r2SCAN run on Ba3GaN3HF (space group Pnma) finished: ρ_calc = 5.30 g/cm3, signed distance to the hull of all other phases (positive above) = 86 meV/atom, cohesion energy = 4.15 eV/atom
HSE06 run on amorphous SrTiO3, In on Ti's site, mean over sites (remark: this method missed its lab check; a learned potential made the glass; only 3 of 6 sites gave a value) finished: vertical trap level above the valence band edge for q = -2 → -1 = 2.07 eV, EC − Et, vertical transition -2 → -1 = 2.80 eV
r2SCAN with HSE06 band edges run on BaPd(SO4)2 (space group C2/m), interstitial H finished: (0/+1) charge transition level above the VBM = 2.02 eV, (0/+1) charge transition level below the CBM = 1.30 eV, (-1/0) charge transition level above the VBM = 3.17 eV, (-1/0) charge transition level below the CBM = 0.16 eV
r2SCAN+U run on MgNiP2O7 (space group C2) finished: V/N = 10.6 Å³/atom
r2SCAN run on Cl1 Ho1 O4 W1 (space group C2/m, monoclinic) (remark: 4f levels left out) finished: calculated direct-gap volume deformation potential aV = -0.95 eV, K = 79.7 GPa
r2SCAN run on B1 Hf1 Ir1 Ru2 (space group P4/mmm, tetragonal) finished: hafnium 5d density of states at the Fermi energy per eV per hafnium atom = 0.029, ruthenium 4d density of states at the Fermi energy per eV per ruthenium atom = 0.47, iridium 5d density of states at the Fermi energy per eV per iridium atom = 0.26, boron 2p density of states at the Fermi energy per eV per boron atom = 0.009
r2SCAN run on B6 O12 Se1 Zn4 (space group I-43m, cubic) finished: first moment of the normalized zinc partial phonon density of states = 193 cm⁻¹, first moment of the normalized boron partial phonon density of states = 829 cm⁻¹, first moment of the normalized oxygen partial phonon density of states = 588 cm⁻¹, first moment of the normalized selenium partial phonon density of states = 183 cm⁻¹
r2SCAN+rVV10 run on Cd1 Cl6 Ir1 Rb1 (space group P312, trigonal) finished: V/N = 29.0 Å³/atom
r2SCAN+U run on ganomalite (Ca5Pb9MnSi9O33) finished: number of 6s electrons per lead atom in filled states = 1.8, normalized first moment of the occupied Pb 6s projected density of states about the VBM = -6.07 eV, number of 6p electrons per lead atom in filled states = 1.0, normalized first moment of the occupied Pb 6p projected density of states about the VBM = -3.49 eV, number of 3d electrons per manganese atom in filled states = 5.2, normalized first moment of the occupied Mn 3d projected density of states about the VBM = -1.68 eV
r2SCAN+rVV10 shifted to the HSE06 gap run on Cd1 Cl2 F2 Rb2 (space group I4/mmm, tetragonal) finished: ordinary refractive index at 589 nm = 1.61, refractive index for 589 nm light polarised parallel to the c-axis = 1.67
r2SCAN+rVV10 run on AgBiBr4 (space group P2/m) finished: convex hull distance ΔE_hull = 16 meV/atom, cohesion energy = 2.61 eV/atom, ρ_calc = 5.67 g/cm3, SOC-corrected formation energy = -0.608 eV/atom
RPA@r2SCAN run on Fe1 Ru3 Si4 (space group Im-3m, cubic) finished: E_mix (ref. FeSi and RuSi, both Pm-3m) = 34.34 meV/atom
r2SCAN+U run on Cd1 O6 Pu1 Sc1 (space group P-31c, trigonal) finished: magnetic polarization J = 0.097 T
r2SCAN run on O6 U1 V2(10-11) surface (space group P-31m, trigonal) finished: adsorption energy of the undissociated CH4 molecule with the r²SCAN meta-GGA = -0.20 eV
BLYP run on scheelite-type CaWO4 finished: maximum Gamma-point phonon wavenumber with the LO-TO correction = 875 cm⁻¹
r2SCAN+U run on Ba2Ni3F10 (space group C2/m) finished: max. atomic-sphere spin moment ms = 1.74 μB
r2SCAN run on Co1 Ni1 Ti4 (space group P4/mmm, tetragonal) finished: ωp = 4.14 eV, square root of the mean-square Fermi velocity = 3.63 ×10⁵ m/s, bulk resistivity × electron mean free path = 10.9 ×10⁻¹⁶ Ω m², smallest intraband plasma frequency = 3.37 eV, largest principal value of ωp = 4.48 eV, resistivity scaling figure of merit ρλ for the best axis = 9.36 ×10⁻¹⁶ Ω m²
r2SCAN+rVV10 with HSE06 band edges run on Mo1 S1 Se1 (space group P-6m2, hexagonal), antisite Se on the S sublattice, Δμ at the growth limit of lowest defect ΔHf finished: defect formation energy at the valence band maximum (q = 0) = -0.07 eV, defect formation energy at the valence band maximum (q = -1) = 1.47 eV
r2SCAN+rVV10 with HSE06 band edges run on Lu2WO6(101)/rhombohedral Al2O3(01-12) finished: valence band offset (Lu2WO6 relative to Al2O3) = -0.0530 eV, conduction band offset (Lu2WO6 relative to Al2O3) = -3.51 eV
r2SCAN run on Cr2 Mg3 O9 (space group Cmcm, orthorhombic) finished: ρ_calc = 2.76 g/cm3, cohesion energy = 5.04 eV/atom
r2SCAN-L run on SrRh2O6 (space group P-31m) finished: DOS near EF (about ±0.4 eV) = 0.539 states/eV per atom, spin polarization near the Fermi level = -29.48 %, max. atomic spin moment ms = 0.933 μB
PET-OMat-S (machine-learned potential) run on S1 Sn3 (space group R-3c, rhombohedral) finished: V/N = 27.0 Å³/atom
HSE06 run on H2Te2S4 (space group P1) finished: calculated minimum direct energy gap = 2.16 eV, bandgap calculated with spin–orbit coupling (SOC) = 1.95 eV, calculated lowest direct energy gap with spin–orbit effects = 2.06 eV
r2SCAN+rVV10 shifted to the HSE06 gap run on Hg2 In1 Rb1 Te4 (space group I222, orthorhombic) finished: refractive index na at 589 nm = 3.62, real part of the refractive index for E ∥ b at 589 nm = 3.21, refractive index for 589 nm light polarised parallel to the c-axis = 2.66